DFT results

crystal  space group  method  effective mass of electrons in the layer plane [mₑ]  electron effective mass for density of states calculations [mₑ]  Nc at 300 K [per cm³]  energy separation between the two lowest conduction bands [eV]  effective hole mass [mₑ]  mh* (∥ layers) [mₑ]
orthorhombic CdC₁₀N₂H₈I₂  Cmmm, no. 65  r2SCAN+rVV10  3.8  4.4  2.3e+20  1.07  0.87  0.59
triclinic LiAu₂Br₅  P1, no. 1  r2SCAN+rVV10  1.4  3.3  1.5e+20  2.87  1.4  1.1